First-principles data

V$_{6}$MgO$_{5}$F$_{19}$ (P1)
functional: r2SCAN+U+rVV10
shortest V–O distance: 1.57 Å
shortest V–F distance: 1.71 Å
shortest Mg–F distance: 1.91 Å